Calculated properties

formula & space group & functional & remark & result \\
\hline
Mo3ReO12 & Pm, #6 & r2SCAN+rVV10 & - & unit cell volume (16 atoms) 194.3 Å³ \\
AuLi2Ge & F-43m, #216 & DFT (PBEsol) & - & unit cell volume (16 atoms) 232.0 Å³; volume per atom 14.50 Å³ \\
rhombohedral indium(II) selenide & - & r2SCAN+D3(BJ) & - & unit cell volume (hexagonal axes) 354.8 Å³; number of formula units Z 6; volume per atom 29.56 Å³ \\
Cr2Cd4O7 & P63/mmc, #194 & PBE+U & - & unit cell volume 373.6 Å³; number of atoms in the cell 26; volume per atom 14.37 Å³ \\
VTa2N3 & Cm, #8 & PET-OMAD-S (machine-learned potential) & - & unit cell volume (12 atoms) 119.6 Å³ \\
Al6In4TiHf & I-42m, #121 & PET-MAD-S 1.6 (machine-learned potential) & - & unit cell volume (24 atoms) 469.6 Å³ \\
Co3ZrB2 & R-3m, #166 & r2SCAN meta-GGA & - & unit cell volume (hexagonal axes, 54 atoms) 542.2 Å³ \\
WLuBa2O6 & Fm-3m, #225 & DFT (PBEsol) & - & unit cell volume (40 atoms) 569.8 Å³; volume per atom 14.25 Å³ \\
ZrHfPb2O6 & P1, #1 & DFT (PBEsol) & - & unit cell volume 142.3 Å³; number of atoms in the cell 10 \\
silver(III) fluoride & R-3c, #167 & HSE06 hybrid DFT & doubtful & unit cell volume (hexagonal axes) 402.1 Å³; number of atoms in the cell 24 \\
HfGeN2O & I4mm, #107 & HSE06 hybrid DFT & - & unit cell volume (10 atoms) 150.5 Å³ \\
NiAs-type platinum monobismuthide & P63/mmc, #194 & MS2 & - & unit cell volume 89.89 Å³; number of atoms in the cell 4; volume per atom 22.47 Å³ \\
WTiZr2Si4 & Pm, #6 & r2SCAN meta-GGA & - & unit cell volume 127.4 Å³; number of atoms in the cell 8 \\
Au4CuPd3 & Cmmm, #65 & EAM (force field) & - & unit cell volume 248.0 Å³; number of formula units Z 2 \\
SnCu3 & Pmmn, #59 & BLYP & - & unit cell volume (Z = 2) 125.7 Å³; volume per atom 15.71 Å³ \\
Pb2NiZnY & I-4m2, #119 & DFT (PBEsol) & - & unit cell volume 216.5 Å³; number of atoms in the cell 10; volume per atom 21.65 Å³ \\